DFT results

PBE+D3(BJ) run on ordered In0.5Ga0.5Se in P-6m2 finished: volume of the conventional unit cell (8 atoms) = 215.0 Å³, volume per atom = 26.88 Å³
r2SCAN run on NaHf2Te3 in P-6m2 finished: volume of the conventional unit cell = 157.4 Å³, number of atoms in the cell = 6
r2SCAN run on U2PS in R-3m finished: volume of the unit cell (hexagonal axes) = 269.9 Å³, number of atoms in the cell = 12
r²SCAN+rVV10 run on Gd2GeAt2 in P-3m1 finished: unit cell volume (5 atoms) = 173.6 Å³